Computed values

Formula & Symmetry & Functional & Energy above the ground-state hull [meV/atom] & Atomization energy per atom [eV per atom] & Fermi-level density of states [per eV per atom] & Bare electronic specific heat coefficient γ [mJ/(mol K²)] & Mass per unit volume [g/cm^3] & Formation energy with SOC [eV per atom] \\
\hline
K2UTe3O12 & R-3m, #166 & DFT (r2SCAN) & 42 & 4.41 & 0.09 & 3.8 & 5.04 & -1.733 \\